Calculated properties

compound & symmetry & case & theory & remark & result & experiment \\
\hline
CuScSe2 & P63mc & - & DFT-r2SCAN & - & atomic volume 20.9 Å³ per atom & - \\
WS2, doped with 10^20.32 cm⁻³ Nb, grown at 1050 °C with anion share 0.6 and 10^−3.5 bar of hydrogen, annealed at 600 °C & - & - & HSE06 defect energies in mass action & hydrogen from H2 or its compound with the anion, whichever gives it the lower chemical potential; an upper limit & common logarithm of the compensating charge per cubic centimetre 12 & - \\
Ba$_{2}$Br$_{6}$Mg & P$\bar{6}$2m, hexagonal & - & r2SCAN+rVV10 & - & net spin moment 0.00 μ_B/atom & - \\
BrCl$_{4}$Rb$_{2}$Sb & P1, triclinic & - & G0W0 with the Bethe-Salpeter equation (from r2SCAN) & estimated for the indirect exciton, with the direct one at 4.41 eV & calculated E$_{g}$^opt (G0W0+BSE) 4.19 eV & - \\
Cs$_{9}$Mo$_{6}$O$_{40}$Re$_{5}$ & P1, triclinic & - & HSE06, on the structure from r2SCAN & - & ε$_{∞}$ (HSE06) 2.65 & - \\
CsSe$_{3}$YZn & Cmcm, orthorhombic & - & r2SCAN+rVV10 & - & wavenumber of the softest optical phonon 39 1/cm; frequency of the highest optical mode at the Γ point (LO–TO splitting included) 249 1/cm; total hyperbolic bandwidth 114 1/cm; lowest polar phonon frequency 39 1/cm & - \\
B$_{4}$Lu$_{3}$Pu$_{2}$ & P$\bar{3}$m1, trigonal & - & DFT-PBE & - & formation energy per atom -0.40 eV per atom & - \\
gamma-CMo & - & - & DFT (LDA) & - & TDDFT reflectance at 58.4 nm 33.5 %; TDDFT reflectance at 30.4 nm 2.06 %; TDDFT absorption depth at 58.4 nm 5.1 nm; TDDFT absorption depth at 30.4 nm 8.5 nm & - \\
B$_{4}$BaIr$_{4}$ & P4$_{2}$/n, tetragonal & - & DFT-r2SCAN & - & density 13.03 g cm⁻³; cohesive energy per atom 6.59 eV per atom; density of states at the Fermi level 0.47 per eV per atom & - \\
KTl2Ag3S3 & R-3c & - & r2SCAN+rVV10 & - & ν of the most intense IR absorption 221 1/cm; integrated molar absorption coefficient of the strongest IR line 1593 km/mol per formula unit; volume-normalized sum of all IR mode intensities 11.65 km/mol per Å³; strength of the most intense infrared absorption line normalised to the summed strength of all lines 64 %; ω$_{max}$(Γ) without LO-TO splitting 295 1/cm & - \\
φ-AgIn$_{2}$ & - & pressurized to 2 GPa & DFT-PBEsol & - & out-of-plane (c-axis) ρλ product 9.579 10⁻¹⁶ Ω m² & - \\
AgAl$_{5}$MoW & P4/mmm, tetragonal & - & PET-OMat-S (machine-learned potential) & - & frequency of the lowest Γ-point optical mode (negative values denote imaginary frequencies) 73.43 1/cm & - \\
B2 IK & - & - & DFT-PBE & - & calculated minimum direct band gap 3.59 eV & IK (rocksalt, Fm-3m): band gap = 6.0 eV \\
C$_{2}$K$_{2}$O$_{5}$ & C2, monoclinic & - & DFT-HSE06 & - & calculated minimum direct band gap 7.10 eV & - \\
MnH2 & I4/mmm & transition: Curie & PBE force theorem & - & Curie-Weiss temperature Θ$_{CW}$ from force-theorem exchange parameters 1340 K; force-theorem magnon bandwidth 570 meV; spin-wave stiffness D from the magnetic force theorem 410 meV Å² & - \\
Ca$_{3}$GeZn$_{5}$ & Ima2, orthorhombic & - & DFT-r2SCAN & - & formation energy per atom -0.41 eV per atom & - \\
HLuO & P4/nmm, tetragonal & - & DFT-r2SCAN & - & formation energy per atom -2.46 eV per atom & - \\
β-N$_{3}$Na & - & (0001)-plane biaxial strain: -1.6% & DFT (LDA) & - & E$_{strain}$ 0.965 meV per atom; direction-averaged in-plane stress σ$_{ip}$ (positive for tension) -0.746 GPa & - \\
BaGd$_{2}$P$_{2}$ & I4/mmm, tetragonal & - & DFT-r2SCAN & - & density 5.54 g cm⁻³; formation energy ΔE$_{cp}$ relative to the most competing phases 68 meV per atom; cohesive energy per atom 4.73 eV per atom; density of states at the Fermi level 0.62 per eV per atom & - \\
H$_{8}$Rh$_{3}$ & Pm$\bar{3}$m, cubic & - & DFT-PBEsol & - & net spin moment 0.00 μ_B/atom & - \\
NbO$_{3}$Tl & Ima2, orthorhombic & - & DFT-r2SCAN & - & density 7.50 g cm⁻³; cohesive energy per atom 5.73 eV per atom & - \\
SrAuSi3 & I4mm & - & DFT-r2SCAN & - & solar absorptivity of a planar surface 44 %; −ε′/ε″ (300 nm) 0.43; reflectivity R(λ = 300 nm) 57 %; luminous transmittance in daylight (10 nm film) 20 %; difference in %R between polarizations (λ = 300 nm) 7 points; second-highest principal plasma energy divided by the highest 1 & - \\
Cl$_{2}$Ti & Fm$\bar{3}$m, cubic & - & DFT (LDA) & - & net spin moment 0.67 μ_B/atom & - \\
Cr$_{2}$CsS$_{5}$Sc & C2/m, monoclinic & - & DFT-PBE & - & net spin moment 0.33 μ_B/atom & - \\